Simulation summary

| formula | space group | functional | remark | result |
|---|---|---|---|---|
| CaTcF6 | P312 | DFT (r2SCAN) | - | volume of the unit cell 117.8 Å³; number of formula units Z 1; volume per atom 14.73 Å³ |
| Cu2Cd2O5 | P42/m | DFT (r2SCAN) | - | volume of the unit cell 210.8 Å³; number of formula units Z 2; volume per atom 11.71 Å³ |
| CaPt3As | P4/nmm | DFT (r2SCAN) | - | volume of the unit cell 185.0 Å³; number of formula units Z 2; volume per atom 18.50 Å³ |
| rutile GeO2 | P42/mnm | DFT-PBEsol | - | volume of the unit cell (6 atoms) 56.55 Å³; volume per atom 9.425 Å³ |
| Al6N5Sb | R3 | vdW-DF2 | - | volume of the unit cell (hexagonal axes) 485.5 Å³; number of atoms in the cell 36 |
| HgLiI3 | C2/m | r2SCAN+D3(BJ) | - | volume of the unit cell 733.4 Å³; number of formula units Z 4; volume per atom 36.67 Å³ |
| Pd2La3 | R-3 | SevenNet-l3i5 (machine-learned potential) | - | volume of the unit cell (hexagonal axes) 1274 Å³; number of formula units Z 9; volume per atom 28.32 Å³ |
| HfO2 | Pca21 | PET-MAD-S 1.6 (machine-learned potential) | - | volume of the unit cell 133.7 Å³; number of formula units Z 4; volume per atom 11.14 Å³ |
| Heusler TiFe2Sn | Fm-3m | DFT (r2SCAN) | doubtful: the run may have ended in a false, metastable or unconverged electronic or spin state | volume of the unit cell 214.9 Å³; number of formula units Z 4; volume per atom 13.43 Å³ |
| Mn4PrSr3O12 | Amm2 | DFT (r2SCAN) | - | volume of the unit cell 444.4 Å³; number of atoms in the cell 40; volume per atom 11.11 Å³ |
| BaSbO3 | P-1 | hybrid DFT (HSE06) | - | volume of the unit cell (Z = 2) 151.7 Å³ |
| rocksalt TiN | - | DFT-PBE | - | volume of the unit cell 77.24 Å³; number of formula units Z 4 |
| WMoU2B8 | Amm2 | DFT (r2SCAN) | doubtful | volume of the unit cell 253.9 Å³; number of formula units Z 2 |
| LaSrO2Br | I4mm | DFT (r2SCAN) | - | volume of the unit cell 227.4 Å³; number of atoms in the cell 10; volume per atom 22.74 Å³ |
| Na6SbBi | P-6m2 | DFT-PBE | - | volume of the unit cell (8 atoms) 245.9 Å³; volume per atom 30.74 Å³ |
| Ga7P4Sb3 | R3m | DFT (r2SCAN) | - | volume of the unit cell (hexagonal axes) 999.2 Å³; number of formula units Z 3; volume per atom 23.79 Å³ |